DFT results

rhombohedral B8O2RbSc4Ta [No. 166] by r2SCAN+rVV10 => conventional cell volume (hexagonal axes, Z = 3) 518.4 Å³
tetragonal Cd2MgS4Zn [No. 111] by DFT (PBEsol) => unit cell volume 181.8 Å³, number of atoms in the cell 8
tetragonal Cr2MnV5 [No. 139] by hybrid DFT (HSE06) => unit cell volume (16 atoms) 192.4 Å³, volume per atom 12.02 Å³
orthorhombic Pb2ZrTiO6 (PZT 50/50) [No. 25] by PW91 => cell volume V 142.6 Å³, number of atoms in the cell 10, volume per atom 14.26 Å³
monoclinic B2F2O3Sr [No. 4] by hybrid DFT (HSE06) => unit cell volume 160.2 Å³, number of formula units Z 2
triclinic KO4Se [No. 2] by DFT (PBEsol) => unit cell volume (12 atoms) 209.8 Å³, volume per atom 17.48 Å³
orthorhombic HfO4Sn [No. 47] by DFT (PBEsol) => cell volume V 147.5 Å³, number of atoms in the cell 12
monoclinic AlAsIn3P2Sb [No. 6] by DFT (r2SCAN) => volume of the unit cell (8 atoms) 217.4 Å³, volume per atom 27.17 Å³
orthorhombic LaMg2Ru [No. 63] by DFT (r2SCAN) => unit cell volume (Z = 4) 372.6 Å³
monoclinic AlGaNP [No. 9] by PET-OMat-S (machine-learned potential) => unit-cell volume (16 atoms) 244.9 Å³, volume per atom 15.30 Å³
Al2B3P4As [R3m] by SevenNet-l3i5 (machine-learned potential) => cell volume (hexagonal axes, Z = 3) 452.2 Å³
B2 AuZn [Pm-3m] by PET-OMat-S (machine-learned potential) => conventional cell volume 32.33 Å³, number of atoms in the cell 2, volume per atom 16.16 Å³
CsNaTe [P4/nmm] by DFT (r2SCAN) => unit cell volume (Z = 2) 244.0 Å³
hexagonal Ni2Si3 [No. 194] by rMS-RPBEl => cell volume 129.0 Å³, number of formula units Z 2
triclinic HfNb5S12TaZr [No. 1] by LC-ωPBE => volume of the conventional unit cell 420.1 Å³, number of formula units Z 1, volume per atom 21.00 Å³
tetragonal Al16La8O48Sr3Th5 [No. 121] by DFT (r2SCAN) => unit cell volume (160 atoms) 1736 Å³
orthorhombic Cd2Hg3Te5 [No. 44] by hybrid DFT (HSE06) => unit cell volume 707.0 Å³, number of atoms in the cell 20
orthorhombic MgPb2SSe2 [No. 36] by DFT (PBEsol) => unit cell volume (24 atoms) 633.4 Å³
monoclinic AgAu3Sr3 [No. 12] by DFT (r2SCAN) => volume of the unit cell (28 atoms) 778.1 Å³
NaAgBaCrV2O8 [P3m1] by DFT (PBEsol) (remark: doubtful) => volume of the conventional unit cell (Z = 1) 180.7 Å³
monoclinic BiSe2 (bismuth diselenide) [No. 12] by DFT (r2SCAN) => unit cell volume 370.1 Å³, number of atoms in the cell 12, volume per atom 30.84 Å³
Ca3NiV12O32 [C2/m] by r2SCAN+U => cell volume (96 atoms) 1236 Å³, volume per atom 12.88 Å³
tetragonal O6SnSr2Ti [No. 123] by DFT (PBE) => unit cell volume (10 atoms) 130.7 Å³
trigonal GeSiSn2 [No. 156] by PET-OMAD-S (machine-learned potential) => volume of the unit cell 110.2 Å³, number of formula units Z 1